Simulation summary

Compound  Space group  Functional  Remark  Result
PtBa2Sb2  C2/m, no. 12  PBEsol  -  magnetic moment 0.00 μB/formula unit
Ti2BaO5  C2, no. 5  PBEsol  -  magnetic moment 0.00 μB/formula unit
Pt2ScLaGe2  P-3m1, no. 164  r2SCAN  -  magnetic moment per formula unit 0.00 μB
Cr9Si2O15(CH3)2(BO3)  P-1, no. 2  r²SCAN+U+rVV10  -  magnetic moment 0.00 μB/formula unit
PbLi2SiS4  I-42m, no. 121  r²SCAN+rVV10  -  magnetic moment 0.00 μB/formula unit
VHf4S8Te2  P3m1, no. 156  optB86b-vdW  another spin order may be lower  magnetic moment per formula unit 1.17 μB
NbSnBaN3  Pna21, no. 33  r²SCAN+rVV10  -  net magnetic moment 0.00 μB per formula unit
Co2Mn  Cmcm, no. 63  r2SCAN  -  magnetic moment 7.04 μB/formula unit